| crystal | symmetry | case | functional | remark | result |
|---|---|---|---|---|---|
| Nb2CuTe4 | Pm, #6 | - | r²SCAN | - | lightness (L*) 67; redness (a*) -1; color parameter b* -4; C*ab 4 |
| YScGa | Pnma | - | r²SCAN | - | magnetic moment on the yttrium atom 0.25 μ_B; magnetic moment on the scandium atom 0.28 μ_B; magnetic moment on the gallium atom -0.06 μ_B |
| BiYO4 | C2/c, #15 | - | r²SCAN | - | constant-volume specific heat (Cv, 298 K) 0.328 J/g·K |
| Fr2NaMoI6 | Fm-3m | - | r2SCAN+U+rVV10 | - | n(Mo 4d) per atom summed over filled states 4.8; mean energy of the filled molybdenum 4d states measured from the valence band edge -2.71 eV; n(I 5p) per atom summed over filled states 5.5; mean energy of the filled iodine 5p states measured from the valence band edge -1.38 eV |
| Ru2VSc | P4/mmm, #123 | - | r²SCAN | - | ΔHf -0.47 eV atom⁻¹ |
| Ag2LaSr2 | P4/mbm, #127 | - | r²SCAN | - | shear elastic modulus 12.9 GPa; E 34.0 GPa; Poisson ratio (ν) 0.32; density ρ 5.32 g/cm^3; K 31.8 GPa; elastic anisotropy index Aᵁ 0.24 |
| a-Ge0.17As0.28Se0.55 | - | - | r2SCAN with HSE06's shift | a learned potential made the glass | refractive index n at λ = 1550 nm 2.799 |
| GaPt8Ca3 | R3m, #160 | - | r²SCAN | - | mean atomic volume 18.4 A^3/atom |
| SnZrO4 | I-4m2, #119 | - | r²SCAN | - | minimum optical phonon frequency ω_min at the Γ point (imaginary modes negative) 145.8 cm⁻¹; mean κ_lat (T = 300 K) 19.12 W m⁻¹ K⁻¹; κph(300 K) perpendicular to the c axis 22.79 W m⁻¹ K⁻¹; mean phonon thermal conductivity κph at room temperature, excluding phonon-isotope scattering 19.44 W m⁻¹ K⁻¹ |
| InS | C2/m | - | r²SCAN | - | shear elastic modulus 17 GPa; E 42 GPa |
| WCuBa2O6 | I4/mmm, #139 | - | r2SCAN and HSE06 | - | high-frequency relative permittivity 4.56; ionic dielectric constant 18.4; n 2.13; optical anisotropy Δn 0.117; R (below Eg) 0.131; electronic polarisability 17.5 Å³ per formula unit |
| Rb2NbBr4Cl2 | I4/mmm | - | HSE06 | - | theoretical VBM–CBM gap 1.62 eV |
| CdZnS2 | P4/mmm | on the lattice of CdZnSe2 | PBEsol | - | DOS near EF (about ±0.2 eV) 0.271 states/eV per atom; average band velocity magnitude at EF 2.929 10⁵ m/s; polycrystalline shear modulus in the Voigt-Reuss-Hill approximation 22.98 GPa; Hill-averaged Young's modulus 58.97 GPa; elastic constant C11 85.29 GPa; elastic constant C12 12.92 GPa |
| ordered SrSe0.8Te0.2 | Immm, #71 | uniaxial strain ε = +1.2% along [001] | PBEsol | - | mean atomic volume 31.2 A^3/atom |
| ScTbS3 | Pnma, #62 | - | r²SCAN | - | mean atomic volume 21.4 A^3/atom |
| RhNb6Ti2 | C2/m, #12 | - | r²SCAN | - | reflectivity at 450 nm 58 %; reflectivity at 550 nm 65 %; reflectivity at 633 nm 66 %; reflectivity at 650 nm 66 % |